| formula | space group | functional | result |
|---|---|---|---|
| RuRh4 | I4/m | DFT (r2SCAN) | unit-cell volume (10 atoms) 136.7 Å³ |
| VNb2CN2 | I4/mmm | MACE-MPA-0 (machine-learned potential) | unit-cell volume 127.6 Å³; number of formula units Z 2 |
| Tb3Cr3Ge2Te2 | P4mm | DFT (r2SCAN) | unit-cell volume (Z = 1) 230.4 Å³ |
| CaP3 | P-1 | DFT (r2SCAN) | unit-cell volume 162.2 Å³; number of formula units Z 2; volume per atom 20.27 Å³ |